DFT results

We ran r2SCAN on La1 N2 P1 (C2/c, No. 15) and found that its phonon entropy at 50 K is 8.4 J/(mol K), its phonon entropy at 100 K is 28.8 J/(mol K), its phonon entropy at 200 K is 66.8 J/(mol K), its phonon entropy at 298 K is 95.2 J/(mol K), its phonon entropy at 600 K is 154.4 J/(mol K) and its phonon entropy at 1000 K is 202.4 J/(mol K).

We ran r2SCAN on Fe1 Rh1 Sb6 (C2/m, No. 12) and found that its energy above the hull (EAH) is 26 meV per atom, its cohesive energy is 3.37 eV/atom, its density of states at the Fermi level is 0.05 per eV per atom, its bare electronic specific heat coefficient γ is 0.88 mJ/(mol K²), its mass per unit volume is 7.46 g/cm3 and its SOC-corrected formation energy is -0.191 eV/atom.

When Al1 Ga1 Ti2 (Fm-3m, No. 225) is calculated with PBEsol+DMFT, the Sommerfeld parameter γ is 16.720 mJ/(mol K²).

When Pd1 Y4 Zn1 (F-43m, No. 216) is calculated with r2SCAN, the energy above the hull (EAH) is 24 meV per atom, the cohesive energy is 4.10 eV/atom, the density of states at the Fermi level is 0.83 per eV per atom, the bare electronic specific heat coefficient γ is 11.76 mJ/(mol K²) and the mass per unit volume is 5.65 g/cm3.